HSE06 + SOC gives the interface of In0.5Al0.5As0.25P0.75 with In0.375Al0.625P grown on GaAs(001) a valence band offset ΔE_v (positive if lower in In0.375Al0.625P) of 0.224 eV, a theoretical E_g(In0.5Al0.5As0.25P0.75) of 2.109 eV and a theoretical E_g(In0.375Al0.625P) of 2.141 eV.

HSE06 + SOC predicts that the interface of Zn0.25Cd0.75Se with GaP0.25Sb0.75 grown on InP(110) has a valence band offset ΔE_v (positive if lower in GaP0.25Sb0.75) of -1.328 eV, a theoretical E_g(Zn0.25Cd0.75Se) of 1.509 eV and a theoretical E_g(GaP0.25Sb0.75) of 0.861 eV.

HSE06 + SOC predicts that the interface of GaSb with In0.625Al0.1875Ga0.1875As0.375Sb0.625 grown on GaSb(001) has a valence band offset ΔE_v (positive if lower in In0.625Al0.1875Ga0.1875As0.375Sb0.625) of 0.152 eV and a theoretical E_g(GaSb) of 0.589 eV.

a dielectric-dependent hybrid + SOC gives the interface of AgNbO3 with CaSn0.5Ge0.5O3 grown on SrTiO3(001) a valence band offset ΔE_v (positive if lower in CaSn0.5Ge0.5O3) of 1.43 eV, a theoretical E_g(AgNbO3) of 2.18 eV and a theoretical E_g(CaSn0.5Ge0.5O3) of 4.64 eV.

a dielectric-dependent hybrid + SOC predicts that the interface of β-Al0.75Ga1.25O3 with β-Ga2O3 grown on β-Al0.75Ga1.25O3(010) (remark: this method failed a lab check: barrier for holes) has a valence band offset ΔE_v (positive if lower in β-Ga2O3) of 0.032 eV.

a dielectric-dependent hybrid + SOC gives the interface of β-Al0.5In0.25Ga1.25O3 with β-Al1.5In0.25Ga0.25O3 grown on β-Ga2O3(001) (remark: this method failed a lab check: barrier for holes) a valence band offset ΔE_v (positive if lower in β-Al1.5In0.25Ga0.25O3) of 0.382 eV.

a dielectric-dependent hybrid + SOC gives the interface of β-Al0.25Ga1.75O3 with β-Al1.25Ga0.75O3 grown on β-Al0.5Ga1.5O3(010) (remark: this method failed a lab check: barrier for holes) a valence band offset ΔE_v (positive if lower in β-Al1.25Ga0.75O3) of 0.0942 eV.

HSE06 + SOC gives the interface of AlN with In0.125Al0.5Ga0.375N grown on AlN(0001) (remark: this method failed a lab check: barrier for holes) a valence band offset ΔE_v (positive if lower in In0.125Al0.5Ga0.375N) of -0.755 eV.